{"compound": "Al1 Zr3", "space_group": "Pm-3m", "method": "vdW-DF2", "compression modulus [GPa]": 93}